First-principles data

| Compound | Space group | System | Functional | Remark | Defect formation energy [eV] |
|---|---|---|---|---|---|
| HgCr2O4 | I41/amd | neutral H interstitial, 28-atom cell, from the pure elements | GGA-PBEsol | - | 1.13 |
| CdHgZn6Te8 | Cm | neutral Te vacancy (site 2 of 8), 32-atom cell, from the pure elements | SG4 | doubtful: it includes the strain energy of another functional's geometry | 2.97 |
| Ti₃TaC | C2/m | V_C[0] center, 30-atom supercell, referenced to the pure elements | GGA-PBEsol | - | 2.22 |
| TaWSi | Pnma | V_Si[0] center, 24-atom supercell, referenced to the pure elements | r²SCAN | - | 2.45 |
| TaWIr₆ | P4/mmm | V_Ir[0] center (site 2 of 2), 32-atom supercell, referenced to the pure elements | SOGGA | doubtful: it includes the strain energy of another functional's geometry | 3.38 |
| BaCu₂GeS₄ | P3₁21 | Hᵢ[0] center, 24-atom supercell, referenced to the pure elements | rev-vdW-DF2 | doubtful: it includes the strain energy of another functional's geometry | 1.01 |
| CuCrTeO6 | P42nm | neutral Cr vacancy, Cr-rich | r2SCAN+U | - | 9.76 |
| β-lutetium pyrosilicate | - | V_O[0] center, 2c position, (x, y, z) = (0, 0, 0.5), oxygen-rich environment | r²SCAN | - | 5.95 |
| WRu₅Si₄ | P4/mmm | Ru_W[0] center, 40-atom supercell, referenced to the pure elements | r2SCAN+D3(BJ) | - | 0.00 |
| La3Pt2In3 | P-62m | neutral La vacancy, 24-atom cell, from the pure elements | WC | doubtful: it includes the strain energy of another functional's geometry | 3.57 |
| Hf2GaBi3 | P-4m2 | neutral O interstitial, 24-atom cell, from the pure elements | r²SCAN | - | -3.17 |
| SiGe | R3 | V_Ge[0] center (next to 2 Ge and 2 Si), supercell of 32 atoms, under germanium-rich conditions | PET-MAD-S 1.6 (machine-learned potential) | - | 1.78 |
| Ba₂LuInSe₅ | P2₁ | In_Lu[0] center, 36-atom supercell, referenced to the pure elements | AM05 | doubtful: it includes the strain energy of another functional's geometry | 3.52 |
| Ca₃AsP₂ | P-62m | V_P[0] center, 36-atom supercell, referenced to the pure elements | r²SCAN | doubtful | 2.30 |
| mercury tungstate | C2/c | V_O[0] center, 8f position, fractional coordinates 0.1, 0.09, 0.03, oxygen-rich environment | r²SCAN | - | 3.21 |
| Mo₂Cr₃Fe | R-3m | Cr_Fe[0] center, 24-atom supercell, referenced to the pure elements | r²SCAN | doubtful: it includes the strain energy of another functional's geometry | 0.06 |
| AlSbSe₄ | C2/m | V_Al[0] center, 36-atom supercell, referenced to the pure elements | rVV10 | doubtful: it relaxed to a cell whose proportions differ from the given one's by over 8% | 2.82 |
| Y₃PdAuAgIn₃ | P3 | In_Y[0] center, 27-atom supercell, referenced to the pure elements | GGA-PBEsol | - | 1.76 |
| RbK₃Na₂Bi₂ | P3m1 | V_K[0] center (next to 4 Bi, 3 K, 3 Na and 1 Rb), 32-atom supercell, referenced to the pure elements | r2SCAN-L | doubtful: it includes the strain energy of another functional's geometry | 1.14 |
| ScZrPd6 | P4/mmm | neutral Zr-on-Pd antisite (next to 8 Pd and 4 Sc), 32-atom cell, from the pure elements | GGA-PBEsol | doubtful | 1.60 |
| arsenic telluride | - | As_Te[0] center (6-fold site) in a sheet, supercell of 35 atoms, under arsenic-rich conditions | GGA-PBEsol | doubtful | 0.80 |
| Magnéli phase tetravanadium heptoxide | - | Vac_O[0] center, 2i site at (0.4, 0.53, 0.85), O-rich conditions | r2SCAN+U | - | 4.48 |
| hexagonal La2O3 | P-3m1 | neutral O vacancy, site 1a at 0 0 0, O-rich | r²SCAN | - | 6.60 |
| Sr₃Ag₂In₉ | C2/m | Inᵢ[0] center, 28-atom supercell, referenced to the pure elements | DFT-LDA | doubtful: it includes the strain energy of another functional's geometry | 0.54 |
| Sn₂Si₅CGe₆ | P1 | Cuᵢ[0] center, 28-atom supercell, referenced to the pure elements | HSE | doubtful: it includes the strain energy of another functional's geometry | -0.02 |
| Zr2NbC3 | P-3m1 | neutral C vacancy, C-rich | r²SCAN | - | 0.64 |
| KBaSb | P31m | V_K[0] center, 27-atom supercell, referenced to the pure elements | MACE-MPA-0 (machine-learned potential) | - | 0.76 |
| NbWTe₄ | P-3m1 | V_Te[0] center (site 4 of 4), 48-atom supercell, referenced to the pure elements | r2SCAN+rVV10 | - | 1.93 |
| silica | P6₂22 | V_Si[0] center, silicon-rich environment | r²SCAN | - | 15.51 |
| chalcopyrite cadmium germanium arsenide | - | V_Ge[0] center, germanium-rich environment | r2SCAN+rVV10 | ends as As on Ge's site beside a vacancy of As | 1.76 |
| La₃ScO₆ | Cmc2₁ | V_Sc[0] center, scandium-rich environment | r²SCAN | - | 11.14 |
| orthorhombic barium orthosilicate | Pnma | V_Ba[0] center, 4c position, (x, y, z) = (0.34, 0.25, 0.92), barium-rich environment | r²SCAN | - | 9.28 |